We ran r2SCAN on a triclinic Sn5O2(PO4)2(001) slab (#2) (terminated by O over O and P, from the bulk band edges) and found that its surface ionization energy is 5.80 eV.
We ran TM on a monoclinic MgCdSeTe(010) slab (#9) (film thickness 17.6 Å) and found that its surface ionization energy is 5.78 eV.
When an orthorhombic MgTa2N4(100) slab (#63) (terminated by 0.5 N (out of MgTa2N4) over MgTa2N3.5 (out of MgTa2N4) and MgTa2N4, from the bulk band edges) is calculated with r2SCAN, the surface ionization energy is 6.24 eV.
We ran HSE06 on a triclinic NdCuW2O8(001) slab (#2) (terminated by half a layer of Cu over O, from the bulk band edges) (remark: 4f levels left out) and found that its surface ionization energy is 7.01 eV.
When an orthorhombic Ga2SnO4(120) slab (#40) (terminated by half a layer of O over O and Ga, from the bulk band edges) is calculated with r2SCAN, the surface ionization energy is 6.80 eV.
We ran rVV10 on a sheet of triclinic ReSeTe (#2) (2 monolayers) and found that its surface ionization energy is 4.96 eV.
We ran HSE06 on the (112) surface of AgCuCdSiS4 (I-4) (ending in S over 2 S, from the bulk band edges) and found that its surface ionization energy is 6.54 eV.
When a monoclinic LiVO3(110) slab (#14) is calculated with r2SCAN, the surface ionization energy is 7.83 eV.
When the (110) surface of CdIn2GeN4 (Pmn21) is calculated with r²SCAN+rVV10, the surface ionization energy is 5.32 eV.
We ran HSE06 on a cubic La3Bi5O12(211) slab (#217) (terminated by 2 La over Bi2O4, from the bulk band edges) and found that its surface ionization energy is 5.88 eV.
We ran r2SCAN on a tetragonal Mg2VO3(110) slab (#139) and found that its surface ionization energy is 1.56 eV.
When a rhombohedral BaSrTeSe(10-14) slab (#160) (terminated by BaSe over SrTe, from the bulk band edges) is calculated with r²SCAN+rVV10, the surface ionization energy is 4.50 eV.
We ran HSE06 on a (010) slab of krieselite (Al2GeO4F2) (terminated by F over AlO, from the bulk band edges) and found that its surface ionization energy is 10.90 eV.
When a monoclinic In2Ga3P4As(010) slab (#8) (film thickness 6.0 Å) is calculated with LDA, the surface ionization energy is 5.39 eV.
When a rhombohedral TlHoTe2(0001) slab (#166) is calculated with r²SCAN+rVV10 (remark: 4f levels left out), the surface ionization energy is 3.84 eV.
We ran r2SCAN on a trigonal ThCu2As2(0001) slab (#164) and found that its surface ionization energy is 4.60 eV.
When the (121) surface of Ba4SrF10 (I4/m) (ending in F over 4 F, from the bulk band edges) is calculated with HSE06, the surface ionization energy is 8.93 eV.
When a rhombohedral HoOF(01-12) slab (#166) (terminated by OF over Ho, from the bulk band edges) is calculated with r2SCAN (remark: 4f levels left out), the surface ionization energy is 6.93 eV.
We ran r2SCAN on the (10-10) surface of rhombohedral BaTiO3 (R3m) (ending in half a plane of O over BaTiO, from the bulk band edges) and found that its surface ionization energy is 6.29 eV.
When the (100) surface of SnP2N4 (Cmm2) (ending in half a plane of Sn4N4 over 4 P, from the bulk band edges) is calculated with HSE06, the surface ionization energy is 5.96 eV.
When the (100) surface of GeSi3 (P-4m2) (ending in GeSi over 2 Si, from the bulk band edges) is calculated with HSE06, the surface ionization energy is 5.28 eV.
When a sheet of monoclinic CaTlBr3 (#11) (2 monolayers) is calculated with r2SCAN, the surface ionization energy is 6.63 eV.
We ran r2SCAN on a rhombohedral Sr3CoIrO6(01-12) slab (#167) (terminated by half a layer of SrCo over O, from the bulk band edges) and found that its surface ionization energy is 2.74 eV.
We ran r²SCAN+rVV10 on a tetragonal NaLaNb4O12(001) slab (#139) and found that its surface ionization energy is 8.25 eV.